formula & space group & case & functional & remark & result \\
\hline
Fe$_{6}$ScAlN & P4mm & superlattice with a 1 + 1 repeat & MACE-MPA-0 (machine-learned potential) & doubtful: it relaxed to a cell whose proportions differ from the given one's by over 8% & shear modulus (VRH average) 60.02 GPa; polycrystalline Young's modulus (Hill) 159.4 GPa; maximum zone-centre phonon frequency ω$_{max}$ of the modelled cell 494.2 cm^-1; polycrystalline Poisson's ratio ν (Hill average) 0.328; longitudinal sound speed in the polycrystalline material 5.893 km/s; v$_{t}$ (polycrystal) 2.983 km/s \\
Cs$_{3}$OI & Pm$\bar{3}$m & - & DFT (LDA) & - & shear modulus (VRH average) 11.42 GPa; polycrystalline Young's modulus (Hill) 28.91 GPa; elastic tensor component C$_{11}$ 42.19 GPa; elastic tensor component C$_{12}$ 9.82 GPa; elastic tensor component C$_{44}$ 9.01 GPa \\